{"compound": "Ba₆Rh₅O₁₆ (barium rhodium oxide)", "space_group": "Cmce", "method": "r2SCAN meta-GGA", "unit cell volume [Å³]": 1589, "number of formula units Z": 4}